DFT results

We ran r2SCAN+rVV10 on 3R-molybdenum(IV) telluride [R3m, rhombohedral] and found that its volume of the unit cell (hexagonal axes, Z = 3) is 232.4 Å³ and its volume per atom is 25.82 Å³.